DFT results

According to DFT-r2SCAN, BaCaPb [Pnma] (at 4 GPa) has an a-axis length of 8.596 angstrom, a unit-cell parameter b of 5.205 angstrom, a c of 9.317 angstrom, a D_calc of 6.128 g/cm³, an average nearest-neighbor distance of 3.276 angstrom and a shortest Ba–neighbor distance in the first coordination shell of 3.497 angstrom.